At the a learned potential level, amorphous Ge9Si18S73 (at.%) shows a density of 1.841 g/cm³, a number density of 31.675 atoms/nm³ and a mean coordination of 2.554.